Computed values

Cd2N2Se3S3 (P1, no. 1) by rVV10 → unit-cell volume 205.3 Å³, number of atoms in the cell 10
BaS2 (I4/mcm) by r²SCAN → unit cell volume 333.1 Å³, number of formula units Z 4
IrCoNi2Al4 intermetallic (Amm2, no. 38) by GGA-PBEsol → cell volume V 193.5 Å³, number of formula units Z 2
nickel silicide Ni3Si (P63/mmc, no. 194) by r²SCAN → unit-cell volume 83.36 Å³, number of formula units Z 2
niobium tungsten molybdenum selenide NbWMo2Se8 (P-6m2, no. 187) by GFN1-xTB (tight binding) (remark: doubtful: it relaxed to a cell whose proportions differ from the given one's by over 8%) → unit-cell volume 228.5 Å³, number of formula units Z 1
FeRh2Pb intermetallic (I4/mmm, no. 139) by GGA-PBEsol → cell volume V 122.2 Å³, number of atoms in the cell 8, volume per atom 15.27 Å³
lithium mercury aluminum selenide LiHg2AlSe4 (I-4, no. 82) by TPSSh → cell volume 420.5 Å³, number of atoms in the cell 16
scandium carbide Sc3C (R-3m, no. 166) by r2SCAN+rVV10 → volume of the conventional unit cell (hexagonal axes, Z = 3) 237.8 Å³
YLu5WO12 (P1) by GGA-PBEsol → cell volume (19 atoms) 241.9 Å³
HfTiSi4 (P2/c) by MACE-MPA-0 (machine-learned potential) → unit-cell volume (12 atoms) 181.4 Å³, volume per atom 15.12 Å³
Fe2Ir2Pd3 intermetallic (R3m, no. 160) by GGA-PBEsol → unit cell volume (hexagonal axes) 284.8 Å³, number of formula units Z 3
CeAu2Al2 intermetallic (P4/nmm, no. 129) by r²SCAN → conventional cell volume (Z = 2) 204.0 Å³
scrutinyite (PbO2) by vdW-DF3-opt2 → unit cell volume (12 atoms) 167.4 Å³
Hf2Cu2SnSiAs2 (P-4m2, no. 115) by SevenNet-0 (machine-learned potential) → unit-cell volume 137.9 Å³, number of formula units Z 1
CsCl-type TiZn by DFT-LDA → volume of the unit cell (Z = 1) 28.68 Å³
BaPbTi2O6 (Pmm2) by HSE → volume of the unit cell (10 atoms) 127.2 Å³